Computed values

Calculations on ScInSn2 [P4/mmm, #123] with r2SCAN yield a real part ε_1 of the complex permittivity for 633 nm light of -15 and a dielectric loss factor ε″ at 633 nm wavelength of 25.
Calculations on the hydrogen interstitial in MgHg2CdTe4 [I-42m, #121] with r2SCAN+rVV10 with HSE06 band edges (remark: further charges may be stable) yield a trap level E_t − E_v (-1/+1) of 1.03 eV and a trap depth E_c − E_t (-1/+1) of 0.08 eV.
Calculations on Cs3KH4 [Cmmm, #65] with r2SCAN+rVV10 yield a volume per atom of 29 Å^3/atom.
Calculations on MgCd3Cl8 [R-3m, #166] with r2SCAN+rVV10 yield a convex hull distance ΔE_hull of 7 meV per atom, an atomization energy per atom of 2.98 eV per atom and a D_calc of 3.70 g/cm³.
With PET-OMat-S (machine-learned potential), we obtain for a neutral iridium-on-platinum antisite in Mo6IrPt [Pm-3, #200] (32-atom simulation cell, with respect to the elemental phases) a formation energy E_f of 0.0 eV.
Calculations on Ag4BrCl3 [Amm2] with PBEsol yield a volume per atom of 28 Å^3/atom.
Calculations on orthorhombic MgB12C2 with DD-r2SCANH yield a DD-r2SCANH minimum direct gap minus fundamental gap of 0.19 eV.
Calculations on Sc4In2O9 [P-3c1] (wavelength: 213, thickness: 1200, diameter: 40, bias: 3, gap: HSE06, bands: semilocal) with AMSET (on r2SCAN's bands) yield an electron mobility in the photodiode of 166.9 cm² V⁻¹ s⁻¹ and a hole mobility in the photodiode of 6.0 cm² V⁻¹ s⁻¹.
Calculations on P-3m1 Ti2O(01-11) on P3221 SiO2(01-11) with r2SCAN+rVV10 with HSE06 band edges (remark: this method failed a lab check: a barrier's change between two metals on one substrate) yield an n-SBH of 2.63 eV and a p-SBH of 5.23 eV.
Calculations on Ba2Pd4In3Sb [P-4m2, #115] with r2SCAN yield a Sb quadrupolar coupling magnitude of 189 MHz and a highest Sb NQR frequency of 56.7 MHz.
Calculations on Cu2HgSnS4 [Pmn21, #31] with r2SCAN + spin-orbit coupling (remark: The undoped crystal's own electrons and holes change the coefficient by 10 μV/K or more up to 10¹⁹ per cm³ at 300 K, up to 10²⁰ at 600 K and up to 10²⁰ at 900 K, and the second set's often at heavier doping and lower temperature too. Those values, of which some even have their sign reversed, hang on the gap, and on giving electrons and holes the same relaxation time. r2SCAN usually makes a gap too narrow. HSE06 gives these bands a gap of 0.74 eV) yield an undoped c-axis Seebeck coefficient at 300 K of -100 μV/K, an undoped c-axis Seebeck coefficient at 600 K of -92 μV/K and an undoped c-axis Seebeck coefficient at 900 K of -84 μV/K.
Calculations on La6Cu2SiGeSe14 [P3, #143] with r2SCAN0 yield a calculated minimum direct band gap of 3.502 eV.
With r2SCAN with HSE06 band edges, we obtain for lithium at the zinc position in stannite Ag2ZnSnS4 (growth conditions most conducive to defect formation) an E_form at the VBM (q = +1) of 1.10 eV, an E_form at the VBM (q = 0) of 0.81 eV and an E_form at the VBM (q = -1) of 0.90 eV.
Calculations on Y2GeSi [Amm2, #38] with r2SCAN yield a bulk modulus of 89 GPa.
Calculations on TlNiIO6 [P312, #149] with HSE06 yield a calculated band gap E_g of 0.8 eV.
Calculations on Sc6InBi2S3 [C2/m, #12] (lattice fixed to that of Sc6InGa2S3) with MACE-MPA-0 (machine-learned potential) yield a frequency of the lowest Γ-point optical mode (negative values denote imaginary frequencies) of 41.98 cm⁻¹.